Simulation summary

Ca4MgAu5 (P4/mmm) | DFT-r2SCAN | interband imaginary permittivity ε″ at 3 eV: 4.8 | interband imaginary permittivity ε″ at 5 eV: 5.0
ScHfPTe (R3m) | DFT-r2SCAN | bulk modulus K: 95 GPa
Sc6GeP2Se3 (C2/m) | DFT-r2SCAN | intensity reflection coefficient at 450 nm: 32 % | intensity reflection coefficient at 550 nm: 35 % | intensity reflection coefficient at 633 nm: 36 % | intensity reflection coefficient at 650 nm: 37 %
Cu2S (R-3m) | DFT-r2SCAN | average Bader volume of Cu: 16.7 Å³ | average Bader volume of S: 26.8 Å³
Nb4InC2Te (P-6m2) | SevenNet-l3i5 (machine-learned potential) | min. optical phonon freq. at Γ (imag. as negative): 47.56 1/cm
Rb2AcNpTe4 (P2/m) | DFT-HSE06 | calculated minimum vertical gap between the valence and conduction bands: 2.01 eV
Zr10MnBi5 (I422) | DFT-r2SCAN | average Bader volume of Zr: 18.9 Å³ | average Bader volume of Mn: 20.5 Å³ | average Bader volume of Bi: 31.4 Å³
Ga2AlCrS6 (C2/c) | DFT-r2SCAN | B/G: 1.80 | longitudinal acoustic velocity: 6.39 km/s | S-wave velocity VS: 3.61 km/s | average acoustic velocity: 4.02 km/s | T_Debye: 449 K | theoretical minimum κL: 1.1 W m⁻¹ K⁻¹
LaCuS2 (P3m1), shear strain of +1.5% between the [0001] and [1-100] directions | MACE-MPA-0 (machine-learned potential) | min. optical phonon freq. at Γ (imag. as negative): 54.52 1/cm
CuAuIn (Imma) | DFT-r2SCAN (remark: metallic, and in good metals electrons carry most of the heat) | B/G: 3.59 | longitudinal acoustic velocity: 3.49 km/s | S-wave velocity VS: 1.57 km/s | average acoustic velocity: 1.78 km/s | T_Debye: 204 K | theoretical minimum κL: 0.55 W m⁻¹ K⁻¹
HfPd2Mn (I4/mmm) | DFT-PBEsol | heat of formation: -0.47 eV per atom
C2H12Br4HgN2O (P21/m) | r2SCAN + spin-orbit coupling | valence-band spin splitting: 0.00 meV | α (VB spin splitting): 0.00 eV Å | conduction band spin-splitting energy: 0.00 meV | conduction-band spin-splitting coefficient α: 0.00 eV Å
a-Ti33.33O66.67, substitutional Ag impurity at the Ti site, site average | DFT-HSE06 (remark: this method missed its lab check; a learned potential made the glass) | vertical charge transition level above the VBM, charge -2 to -1: 0.64 eV | EC − Et, vertical transition -2 → -1: 3.61 eV | vertical charge transition level above the VBM, charge -2 to -3: 3.16 eV | EC − Et, vertical transition -2 → -3: 1.08 eV | vertical charge transition level above the VBM, charge -3 to -2: 0.89 eV | EC − Et, vertical transition -3 → -2: 3.35 eV
Ca3SO6 (R-3) | DFT-HSE06 | calculated band gap: 6.03 eV
Mn2PtS6 (C2/m) | r2SCAN+rVV10 | average volume per atom: 19.1 Å^3/atom
Gd2Nb2O7 (Fd-3m) | DFT-r2SCAN | G: 87 GPa | Young's modulus of elasticity: 227 GPa
Y8GeAs3Te3 (R-3m) | r2SCAN+rVV10 | DOS-weighted average of E − EF over occupied As 4s states: -11.32 eV | occupation n_4p per As atom: 3.9 | DOS-weighted average of E − EF over occupied As 4p states: -3.24 eV | occupation n_5s per Te atom: 1.6 | DOS-weighted average of E − EF over occupied Te 5s states: -12.48 eV | occupation n_5p per Te atom: 4.5
YIrGa4 (Cmcm) | DFT-r2SCAN | yttrium 4d density of states at the Fermi energy per eV per yttrium atom: 0.36 | iridium 5d density of states at the Fermi energy per eV per iridium atom: 0.30 | gallium 4s density of states at the Fermi energy per eV per gallium atom: 0.040 | gallium 4p density of states at the Fermi energy per eV per gallium atom: 0.19
Ga2Al2NP3 (R3m) | r2SCAN+D3(BJ) | average volume per atom: 17.5 Å^3/atom
Y2Pt6B (R-3m) | DFT-r2SCAN | ratio of absorption cross-section to particle volume for a small sphere suspended in water at wavelengths of 400 to 700 nm: 12 μm²/μm³ | ratio of absorption cross-section to particle volume for a small sphere suspended in water at wavelengths of 700 to 1350 nm: 4.2 μm²/μm³
antiperovskite Mn3InN (Pm-3m) | DFT-r2SCAN | density of electronic states at εF: 0.52 per eV per atom
Li7Cu2N3 (R-3m) | r2SCAN+rVV10 | average volume per atom: 10.6 Å^3/atom
CoPd5As (P4/mmm) | r2SCAN + spin-orbit coupling | spin magnetization: 0.32 T
Sr3CuIn3 (C2/m) | DFT-r2SCAN | bare plasma frequency ωpl: 2.83 eV | Fermi-surface rms average of vF: 3.81 ×10⁵ m/s | figure of merit ρ0λ: 27.8 ×10⁻¹⁶ Ω m² | ħω_p,min: 1.58 eV | maximum plasma frequency: 4.28 eV | product of bulk resistivity and mean free path (ρ0λ) along the optimal axis: 13.3 ×10⁻¹⁶ Ω m²